Computed values

crystal; symmetry; system; functional; remark; result; measured
monoclinic Sn5Te7; C2/m; -; r²SCAN+rVV10; -; "mass density 6.34 g/cm^3; formation energy ΔEcp relative to the most competing phases 42 meV/atom; cohesive energy per atom 3.11 eV atom⁻¹; density of states at the Fermi energy 0.36 per eV per atom"; -
hexagonal Mo2CoAs3; P-6m2; -; r²SCAN+rVV10; -; "mass density 8.69 g/cm^3; formation energy ΔEcp relative to the most competing phases 24 meV/atom; cohesive energy per atom 4.64 eV atom⁻¹; density of states at the Fermi energy 0.46 per eV per atom"; -
trigonal BaGeTeO6; P312; -; r²SCAN; -; "mass density 5.45 g/cm^3; formation energy ΔEcp relative to the most competing phases -58 meV/atom; cohesive energy per atom 4.75 eV atom⁻¹"; -
amorphous Ti-doped ZrO2 (13 cation % Ti); -; -; r²SCAN+rVV10; a learned potential made the glass; "ρ 5.375 g/cm^3; modulus of elasticity in tension 143.245 GPa; avg. CN of cations 6.530; average bond length d_avg 2.117 Å; energy of formation -3.613 eV atom⁻¹"; -
a-Se-Si (21 at.% Si, balance Se); -; -; r²SCAN+rVV10; a learned potential made the glass; ρ 3.67 g/cm^3; -
trigonal InSn2Te; P-3m1; -; r²SCAN+rVV10; -; "mass density 5.58 g/cm^3; formation energy ΔEcp relative to the most competing phases 19 meV/atom; cohesive energy per atom 3.22 eV atom⁻¹; density of states at the Fermi energy 0.00 per eV per atom"; -
hexagonal Ti5Ga3; P63/mcm; no spin; r²SCAN; -; "mass density 5.68 g/cm^3; cohesive energy per atom 4.46 eV atom⁻¹; density of states at the Fermi energy 1.124 per eV per atom"; -
hexagonal tantalum carbide; P63/mmc; -; r²SCAN; -; "mass density 14.44 g/cm^3; formation energy ΔEcp relative to the most competing phases 18 meV/atom; cohesive energy per atom 8.42 eV atom⁻¹; density of states at the Fermi energy 0.33 per eV per atom"; "TaC (NaCl type, Fm-3m): cohesive energy = 8.49 eV per atom; TaC (fcc, Fm-3m): density = 14.5 g/cm³"
hexagonal Ti12Tl5C8; P-6m2; -; r²SCAN; -; "mass density 8.00 g/cm^3; formation energy ΔEcp relative to the most competing phases 20 meV/atom; cohesive energy per atom 5.86 eV atom⁻¹; density of states at the Fermi energy 0.31 per eV per atom"; -
MnSbS3; Pnma; -; r²SCAN+rVV10; -; mass density 4.36 g/cm^3; -
tetragonal Sc5In2Si; I4/mcm; -; r²SCAN; -; "mass density 4.60 g/cm^3; formation energy ΔEcp relative to the most competing phases 29 meV/atom; cohesive energy per atom 4.27 eV atom⁻¹; density of states at the Fermi energy 0.86 per eV per atom"; -
rhombohedral Mg2InB2; R-3m; -; r²SCAN; -; "mass density 4.25 g/cm^3; formation energy ΔEcp relative to the most competing phases 33 meV/atom; cohesive energy per atom 3.77 eV atom⁻¹; density of states at the Fermi energy 0.23 per eV per atom"; -
cubic Si3As4; P-43m; -; r²SCAN; -; "mass density 4.22 g/cm^3; formation energy ΔEcp relative to the most competing phases 68 meV/atom; cohesive energy per atom 3.69 eV atom⁻¹"; -
a-GeS4; -; -; a learned potential; -; "ρ 2.258 g/cm^3; number density (ρN) 33.854 atoms/nm³; mean coordination number 2.404"; -
monoclinic Y5Ni2; C2/c; -; r²SCAN; -; "mass density 5.20 g/cm^3; formation energy ΔEcp relative to the most competing phases 6 meV/atom; cohesive energy per atom 4.50 eV atom⁻¹; density of states at the Fermi energy 1.12 per eV per atom"; -
UCl4F; I4/m; -; r²SCAN+rVV10; -; "mass density 4.04 g/cm^3; formation energy ΔEcp relative to the most competing phases 3 meV/atom; cohesive energy per atom 4.36 eV atom⁻¹"; -